DFT results

At the r2SCAN+rVV10, with faces that a learned potential relaxed and DFT didn't level, NaY2TiO5Cl in P4/nmm, tetragonal shows a 5 nm particle formation energy from slabs optimized with a machine learning potential rather than DFT of -3.279 eV per atom.